| compound | space group | functional | remark | result |
|---|---|---|---|---|
| Cu₃Pb | #59 | PET-OMat-S (machine-learned potential) | doubtful: it relaxed to a cell whose proportions differ from the given one's by over 8% | unit cell volume 129.0 Å³; number of formula units Z 2; volume per atom 16.13 Å³ |
| fluorite-type praseodymium dihydride | - | optB86b-vdW | - | unit-cell volume (12 atoms) 169.1 Å³ |